Within r2SCAN, intermetallic Hf4Ir2In5 [P2/m] is found to have a ΔHf of -0.6 eV atom⁻¹.
Within PBEsol+SOC, intermetallic UPdBi2 [P4/nmm] is found to have a computed band gap of 0.0 eV.
Na2TiO2F [C2/m] was studied in r²SCAN+U, where its electron effective mass equals 3.50 m0.
intermetallic Sc6Ru5Ga [Immm] was studied in r2SCAN, where its unscreened free-carrier plasma energy ħω_p equals 4.14 eV, its lowest principal unscreened plasma frequency equals 3.75 eV, its energy of the lowest plasmon mode equals 11.72 eV, its percentage of solar radiation absorbed by an opaque slab equals 41 %, its daylight transmission at 10 nm thickness equals 32 % and its spectral extent of optical hyperbolicity equals 0.00 eV.
Ti2Fe3As2 [R3m] was studied in r2SCAN, where its hole effective mass in the ab plane equals 0.71 m0 and its effective hole mass along the crystallographic c axis equals 1.4 m0.
Within r2SCAN, BaGeO2S [Cmcm] is found to have an Eg (r2SCAN, no SOC) of 3.40 eV.
intermetallic Ca3Rh2Zn [R-3c] was studied in r2SCAN, where its ε′(633 nm) equals -2.5 and its imaginary part of the dielectric constant at a wavelength of 633 nm equals 12.
Holes in RbAlAs2O7 [P-1] was studied in HSE06 + spin-orbit coupling (remark: The holes are so heavy that they may hop rather than move in bands, which the calculation assumes), where its thermoelectric power at 600 K and a carrier density of 1e+18 cm⁻³ equals 765 μV/K, its thermoelectric power at 600 K and a carrier density of 1e+19 cm⁻³ equals 567 μV/K, its thermoelectric power at 600 K and a carrier density of 1e+20 cm⁻³ equals 368 μV/K and its thermoelectric power at 600 K and a carrier density of 1e+21 cm⁻³ equals 166 μV/K.
SrY2F8 (strontium yttrium fluoride) [C2] was studied in r2SCAN, where its hole eff. mass (25° from [101]) equals 1.6 m0 and its effective mass of holes in the b direction equals 15 m0.
Within r²SCAN+rVV10, SrK2I2Br2 [C2/m] is found to have an electron DOS mass mde of 1.2 m0, an effective conduction band density of states (300 K) of 3.1e+19 cm⁻³, an energy offset of the second conduction band from the first of 0.52 eV, a mh* of 1.4 m0, a hole density-of-states effective mass of 2.3 m0 and a valence-band effective DOS at 300 K of 8.6e+19 cm⁻³.
CaIr2Al9 [I41/amd] was studied in r2SCAN, where its small-sphere absorption in water over the 400–700 nm range equals 12 μm²/μm³ and its small-sphere absorption in water over the 700–1350 nm range equals 4.5 μm²/μm³.
F-43m CuI(110) on I-42d CdSnP2(110) was studied in r²SCAN+rVV10 with HSE06 band edges (remark: not checked against measurements), where its VBM of CuI relative to CdSnP2 equals 0.05 eV and its CBM of CuI relative to CdSnP2 equals 1.40 eV.